Computed values

trigonal SrBi2O6 (P-31m) by PBEsol, with HSE06's band energies → percentage of n-type resistivity due to acoustic-phonon scattering, rounded to the nearest 5% 0.00 %, momentum relaxation time τ_m of electrons 19 fs, electron mobility along the highest-mobility axis (full matrix elements) 89 cm²/Vs, magnitude of the thermoelectric power α for electron doping of 10¹⁸ cm⁻³ within that model 340 μV/K, electron density-of-states effective mass (HSE06) 0.42 mₑ, ab-plane electron mobility μ_e for tetragonal, trigonal or hexagonal symmetry 89 cm²/Vs
orthorhombic Sr2BeO3 (Cmce) by PBEsol, with HSE06's band energies → percentage of n-type resistivity due to acoustic-phonon scattering, rounded to the nearest 5% 5 %, momentum relaxation time τ_m of electrons 10 fs, electron mobility along the highest-mobility axis (full matrix elements) 36 cm²/Vs, magnitude of the thermoelectric power α for electron doping of 10¹⁸ cm⁻³ within that model 400 μV/K, electron density-of-states effective mass (HSE06) 0.70 mₑ, product of the electron mobility and the 3/2 power of the relative DOS effective mass 16 cm²/Vs